Computed values

| Crystal | Functional | Remark | Average bond distance [angstrom] | ΔEf [eV/atom] |
|---|---|---|---|---|
| amorphous SiCaBON (31 at.% Si, 7.7 at.% Ca, 4.3 at.% B, 18.8 at.% O and 38.2 at.% N) | r2SCAN+rVV10 | a learned potential made the glass | 1.907 | -1.724 |
| amorphous SiCaBON (26.9 at.% Si, 11.3 at.% Ca, 5.2 at.% B, 23.8 at.% O and 32.8 at.% N) | r2SCAN+rVV10 | a learned potential made the glass | 1.952 | -1.926 |